DFT results

Within DFT-r2SCAN, trigonal sodium hexafluorohafnate (P-31m) is found to have a net magnetic moment μ of 0.00 Bohr magnetons per atom. Within DFT-r2SCAN, a (110) slab of tetragonal MnFe2Pt2Ni (P4/mmm) (t_film = 3.8 Å) (remark: not the ground state) is found to have a net magnetic moment μ of 2.01 Bohr magnetons per atom. Within DFT-r2SCAN, tetragonal MgZnSn2As4 (I-4) is found to have a net magnetic moment μ of 0.00 Bohr magnetons per atom. Within DFT-r2SCAN, monoclinic Cd2Mn3O8 (C2/m) is found to have a net magnetic moment μ of 0.00 Bohr magnetons per atom. Within r²SCAN+U, rhombohedral ZnCr3(SO4)6 (R3) is found to have a net magnetic moment μ of 0.24 Bohr magnetons per atom. Within HSE06+D3, orthorhombic cobalt monoboride (Pnma) is found to have a net magnetic moment μ of 0.00 Bohr magnetons per atom. Within r²SCAN+rVV10, cubic Y3InO6 (Ia-3) is found to have a net magnetic moment μ of 0.00 Bohr magnetons per atom. cubic WRu (Pm-3m) (fixed TiRu cell) was studied in HISS, where its net magnetic moment μ equals 0.76 Bohr magnetons per atom.